Simulation summary

Measurements on unstrained GaMnGe (Cu2Sb type, P4/nmm) find an ordered moment of 1.66 μB (for Mn, M(I) site). DFT-HSE06 predicts that GaMnGe [P4/nmm, #129] (uniaxial [100] strain of -2.4%) has an electronic density of states near the Fermi level (within about 0.2 eV) of 0.216 states/eV per atom, a spin polarisation of the electronic states near the Fermi level of 1.67 % and a largest local spin magnetic moment μ_spin of 3.983 μB.
DFT-HSE06 gives IrAuS2 [P6_3/mmc, #194] a calculated band gap of 2.07 eV.
Boltzmann equation in PET-OMat, on a structure that the potential relaxed and DFT didn't gives pyr-FeF3 (temperature: 300) (remark: without scattering by spins) a Tr(κ_L)/3 at 300 K (BTE, ML interatomic potential) of 4.81 W m⁻¹ K⁻¹, a largest eigenvalue of the κ_l tensor at 300 K (MLIP + BTE) of 4.81 W m⁻¹ K⁻¹, a phonon thermal conductivity κ_ph in the direction where it is lowest, from the Boltzmann equation with an ML potential at 300 K of 4.81 W m⁻¹ K⁻¹, a lattice thermal conductivity anisotropy ratio κ_max/κ_min at 300 K (BTE, machine-learned potential) of 1.00, an average isotopically pure lattice thermal conductivity at 300 K (BTE, machine-learning potential) of 4.81 W m⁻¹ K⁻¹ and a κ_lat (a axis, 300 K, MLIP-BTE) of 4.81 W m⁻¹ K⁻¹.
DFT-r2SCAN gives NiGdSb2 [P4/nmm, #129] a number of electrons in occupied 5d states per Gd atom of 2.3, an E_F-referenced center of mass of the occupied Gd 5d partial DOS of -2.86 eV, a number of electrons in occupied 4f states per Gd atom of 7.1, an E_F-referenced center of mass of the occupied Gd 4f partial DOS of -5.64 eV, a number of electrons in occupied 3d states per Ni atom of 9.0 and an E_F-referenced center of mass of the occupied Ni 3d partial DOS of -1.82 eV.
DFT-r2SCAN gives a neutral Si vacancy in Zr2Si [I4/mcm] (Si-rich) a formation energy of the unrelaxed defect of 3.69 eV and a total magnetic moment change ΔM of 0.0 μB.
DFT-r2SCAN gives Ni5Sc4Sr [P4/mmm, #123] an ω_p of 4.64 eV, an RMS Fermi velocity of 4.77 ×10⁵ m/s, a ρ·λ of 11.5 ×10⁻¹⁶ Ω m², an ω_p,min of 2.39 eV, a maximum Drude plasma frequency of 5.43 eV and a resistivity–mean free path product along the best axis of 8.69 ×10⁻¹⁶ Ω m².
DFT-r2SCAN gives La2B3C2 [Cmmm] a mean interband ε″ (800–2500 nm) of 13.
vdW-DF-cx predicts that a sheet of GaS2 [P-1] (2 layers) has an electron band mass of 0.36 m₀.
r²SCAN with spin–orbit coupling gives n-type carriers in WSnO4 [P2_1/c, #14] a S at carrier concentration 1e+18 cm⁻³ and T = 600 K of -756 uV/K, a S at carrier concentration 1e+19 cm⁻³ and T = 600 K of -558 uV/K, a S at carrier concentration 1e+20 cm⁻³ and T = 600 K of -360 uV/K and a S at carrier concentration 1e+21 cm⁻³ and T = 600 K of -168 uV/K.
DFT-r2SCAN predicts that Ca2Ga [Pnma] has a hyperbolic spectral bandwidth Δ(ħω) of 0.00 eV and a mean interband ε″ (800–2500 nm) of 26.
r²SCAN+rVV10 predicts that Y2CaTe4 [Imma, #74] has a pressure derivative of the band gap of -78.6 meV/GPa, a calculated change in band gap per unit volumetric strain of 2.94 eV, a calculated logarithmic volume derivative of the minimum direct bandgap of 2.94 eV and a bulk modulus B of 37.4 GPa.
DFT-r2SCAN predicts that RhMnHf2 [P4/mmm, #123] has a bare Drude plasma energy of 4.39 eV, a smallest principal value of unscreened ħω_p of 3.78 eV, an energy of the lowest plasmon mode of 13.53 eV, a solar absorptance α_s (opaque) of 45 %, a daylight transmission at 10 nm thickness of 17 % and a hyperbolic spectral bandwidth Δ(ħω) of 0.00 eV.
DFT-HSE06 gives the (100) surface of NbTl3Se4 [I-43m, #217] (2 Se termination above Tl3Nb, from the bulk band edges) a VBM depth below vacuum of 6.46 eV.
DFT-r2SCAN gives PdSrCsF6 [Imma, #74] a hull distance of 41 meV per atom, an energy of cohesion of 4.11 eV/atom and a crystallographic density D_x of 4.44 g/cm³.
r²SCAN+rVV10 predicts that the Cu(001)/HfO2(111) (baddeleyite structure) interface has an interface spacing of 1.62 angstrom.
r²SCAN+rVV10 predicts that C15H16N2O [Cc, #9] has a number of electrons in occupied 2p states per C atom of 2.8, a centroid of the occupied C 2p PDOS (E_VBM = 0) of -5.48 eV, a number of electrons in occupied 1s states per H atom of 0.6, a centroid of the occupied H 1s PDOS (E_VBM = 0) of -5.91 eV, a number of electrons in occupied 2p states per O atom of 4.7 and a centroid of the occupied O 2p PDOS (E_VBM = 0) of -4.08 eV.